Calculated properties

Ag24SbO4(PO4)7 (I23) | r²SCANh | unit cell volume: 1768 Å³ | number of formula units Z: 2
monoclinic Ti<sub>4</sub>Ir<sub>4</sub>Si<sub>3</sub>Ge (Pm) | SevenNet-l3i5 (machine-learned potential) | unit cell volume: 179.2 Å³ | number of formula units Z: 1